Computed values

Q: What does HSE give for NpOSe (P4/nmm)?
A: The computed band gap in one spin channel is 1.44 eV.

Task: estimate the r²SCAN result for Cu$_{2}$MnSe$_{4}$ (copper manganese selenide) (Imma).
Answer: shear modulus 20.5 GPa, tensile modulus 55.8 GPa, Poisson coefficient 0.36, mass density 5.98 g/cc, bulk modulus B 65.2 GPa and universal elastic anisotropy (A$_{U}$) 0.97

Task: estimate the r2SCAN+U+rVV10 result for Sn$_{2}$VCl$_{6}$ (tin vanadium chloride) (P2$_{1}$/c).
Answer: heat of formation -1.30 eV per atom

Task: estimate the r2SCAN+rVV10 result for B$_{3}$I$_{2}$N$_{3}$ (C2).
Answer: cell volume per atom 18.1 Å³/atom

Task: estimate the r2SCAN+rVV10 result for intermetallic SrBi$_{3}$ (C2/m).
Answer: 4d-projected local density of states at the Fermi level per eV per strontium atom 0.13, 6s-projected local density of states at the Fermi level per eV per bismuth atom 0.020 and 6p-projected local density of states at the Fermi level per eV per bismuth atom 0.24

Task: estimate the DFT-LDA result for manganese gallate (110) (C2/m) (thickness t = 8.6 Å) (remark: not the ground state).
Answer: total magnetic moment per atom 0.71 Bohr magnetons per atom

Q: What does r²SCAN give for Rb$_{2}$Li$_{14}$Pb$_{3}$O$_{14}$ (rubidium lithium lead oxide) (Immm)?
A: The conduction-band Fröhlich electron–phonon coupling constant is 2.51, the electron polaron stabilization energy is 142 meV, the polaron mass for electrons is 0.96 m0 and the mean longitudinal optical phonon energy is 55 meV.

Q: What does r2SCAN+rVV10 give for Rb$_{3}$Cu$_{2}$PdBr$_{9}$ (rubidium copper palladium bromide) (P$\bar{3}$m1)?
A: The NN Cu–Br separation is 2.54 Å, the NN Pd–Br separation is 2.57 Å and the NN Rb–Br separation is 3.60 Å.

Task: estimate the PET-OMat-S (machine-learned potential) result for CdHgSSe (P3m1).
Answer: compression modulus 46 GPa

Task: estimate the r²SCAN result for ZnHfRuO$_{6}$ (zinc hafnium ruthenium oxide) (P$\bar{3}$1c).
Answer: mass density 7.29 g/cc, formation energy with respect to competing phases 126 meV atom⁻¹, E$_{coh}$ 5.38 eV per atom and D(E$_{F}$) 0.33 per eV per atom

Task: estimate the r²SCAN result for intermetallic MgPt$_{5}$Zn$_{4}$ (P4/mmm).
Answer: shear modulus 72.0 GPa, tensile modulus 191 GPa, Poisson coefficient 0.33, mass density 14.5 g/cc, bulk modulus B 184 GPa and universal elastic anisotropy (A$_{U}$) 0.72

Q: What does DFT-LDA give for HfSiO4 (I41/amd) (remark: doubtful: it includes the strain energy of another functional's geometry)?
A: The heat of formation is -3.64 eV per atom.
Measurements on HfSiO4 (I41/amd) find a formation enthalpy of -2050.6 kJ/mol (hafnon (zircon structure), 298 K, drop solution calorimetry).

Q: What does HSE give for SrMg$_{2}$As$_{2}$ (strontium magnesium arsenide) (P$\bar{3}$m1)?
A: The computed E$_{g}$^dir is 2.38 eV.

Task: estimate the GGA-PBEsol result for BaIn2O4 (Fd-3m) (at 4.5 GPa).
Answer: lowest zone-center optical phonon frequency (negative if imaginary) 91.06 1/cm, average high-frequency dielectric constant 4.383, polarization-averaged long-wavelength refractive index 2.093 and linear birefringence (e-ray index minus o-ray index) 0.000

Task: estimate the r²SCAN result for intermetallic Sr$_{2}$CaAu (Cmcm).
Answer: maximum ρλ over the transport axes 32.7 ×10⁻¹⁶ Ω m²

Q: What does r²SCAN give for Ho2Fe3Si5 (P4/mnc)?
A: The cell volume per atom is 14.4 Å³/atom.

Task: estimate the HSE result for BaSbAs2 (C2/m) (+2.25% shear strain between [010] and [100]).
Answer: computed E$_{gap}$ 0.00 eV

Task: estimate the r²SCAN result for CS$_{5}$Sc$_{6}$ (C2/m).
Answer: spectral reflectance R(λ) at 450 nm 19 %, spectral reflectance R(λ) at 550 nm 15 %, spectral reflectance R(λ) at 633 nm 33 % and spectral reflectance R(λ) at 650 nm 37 %

Q: What does r²SCAN give for SrAu (Pnma)?
A: The DOS at the Fermi level is 0.48 per eV per atom.

Task: estimate the HISS+SOC result for ε-molybdenum trioxide (uniaxial strain ε = +0.75% along [001]).
Answer: computed E$_{gap}$ 3.89 eV
Measurements on unstrained MoO3 (Pnma) find a band gap of 2.9 eV.

Q: What does r2SCAN+rVV10 give for Pb$_{2}$BiInS$_{5}$ (lead bismuth indium sulfide) (Cmc2$_{1}$)?
A: The NN In–S separation is 2.41 Å, the NN Bi–S separation is 2.67 Å and the NN Pb–S separation is 2.86 Å.

Task: estimate the r2SCAN+rVV10 result for non-crystalline zirconium hafnium oxynitride (Zr$_{0.62}$Hf$_{0.38}$O$_{1.042}$N$_{0.639}$) (remark: a learned potential made the glass).
Answer: harmonic vibrational heat capacity per unit mass at 100 K 0.138 J/(g K), harmonic vibrational heat capacity per unit mass at 150 K 0.210 J/(g K), harmonic vibrational heat capacity per unit mass at 200 K 0.266 J/(g K), harmonic vibrational heat capacity per unit mass at 250 K 0.308 J/(g K), harmonic vibrational heat capacity per unit mass at 300 K 0.338 J/(g K) and harmonic vibrational heat capacity per unit mass at 400 K 0.377 J/(g K)

Q: What does r2SCAN+U give for CrO$_{6}$TeTm (P$\bar{3}$1c)?
A: The 5d-projected electron count per Tm site in the occupied bands is 1.1, the thulium 5d band centre (filled states only, valence band top at zero) is -3.92 eV, the 3d-projected electron count per Cr site in the occupied bands is 4.1, the chromium 3d band centre (filled states only, valence band top at zero) is -1.98 eV, the 5s-projected electron count per Te site in the occupied bands is 0.7 and the tellurium 5s band centre (filled states only, valence band top at zero) is -10.01 eV.

Q: What does r²SCAN give for Ti6Ir2N (C2/m)?
A: The absorption cross section per unit volume of a small sphere in water from 400 to 700 nm is 12 μm²/μm³ and the absorption cross section per unit volume of a small sphere in water from 700 to 1350 nm is 5.0 μm²/μm³.

Task: estimate the r2SCAN+rVV10 result for Sr$_{3}$GeO(100) deposited on tetragonal BaTiO$_{3}$(110).
Answer: work of separation 1.09 J/m² and shortest interfacial contact distance 2.44 Å

Task: estimate the GGA-PBEsol result for PbHfSiO5 (C2/c) (+0.75% biaxial strain in the (100) plane).
Answer: cell volume per atom 13.7 Å³/atom

Task: estimate the r2SCAN+rVV10 result for Y$_{2}$MgTe$_{4}$ (yttrium magnesium telluride) (Fd$\bar{3}$m).
Answer: compression modulus 45 GPa

Task: estimate the HSE result for HfSiTe$_{4}$ (Cmc2$_{1}$).
Answer: computed single-layer band gap 1.34 eV

Q: What does r2SCAN+rVV10 give for DyCdInCl$_{6}$ (dysprosium cadmium indium chloride) (P$\bar{3}$1c)?
A: The energy separation between the two highest valence bands is 0.33 eV.

Q: What does r²SCAN give for PPaSe (I4/mmm)?
A: The 6d-projected electron count per Pa site in the occupied bands is 2.8, the 5f-projected electron count per Pa site in the occupied bands is 1.8, the occupied Pa 5f band center relative to the Fermi level is -1.68 eV, the 3p-projected electron count per P site in the occupied bands is 3.2, the occupied P 3p band center relative to the Fermi level is -3.72 eV and the 4p-projected electron count per Se site in the occupied bands is 4.3.

Task: estimate the r2SCAN+rVV10 result for C$_{16}$H$_{16}$N$_{2}$O$_{4}$Zn (P2/c).
Answer: K/μ 3.97, compressional wave velocity 3.28 km/s, transverse wave speed c$_{T}$ 1.43 km/s, mean sound velocity v$_{m}$ 1.61 km/s, Θ$_{D}$ 221 K and amorphous limit of the lattice thermal conductivity 0.73 W/m·K

Q: What does PET-OMat-S+D3(BJ) (machine-learned potential) give for AuAlSeS (Pma2)?
A: The compression modulus is 27 GPa.